First-principles data

crystal; system; method; mean width of the phonons, as a share of their frequency, at 700 K by the Boltzmann equation in r2SCAN+U [%]; share of the lattice thermal conductivity that is tunnelling between modes at 700 K by the Boltzmann equation in r2SCAN+U [%]
hollandite-type manganese(IV) oxide; temperature: 700, grain: 20; Boltzmann equation in r2SCAN+U; 1.29; 2.23